Computed values

## BeZr6I12 (No. 148), element: Be
a learned potential, harmonic, at constant volume, on a structure that the potential relaxed and DFT didn't results
MLIP harmonic CV(298 K): 446 J/(mol K)